{"formula": "TlSbP₂S₆", "sg": "P2₁", "case": "Br(S), Wyckoff 2a (0.33, 0.42, 0.0), at the chemical potential limit that most favors the defect", "xc": "r²SCAN+rVV10 with HSE06 band edges", "formation energy with Fermi level at valence band top (charge +1) [eV]": -0.43, "formation energy with Fermi level at valence band top (charge 0) [eV]": 1.35, "formation energy with Fermi level at valence band top (charge -1) [eV]": 2.61}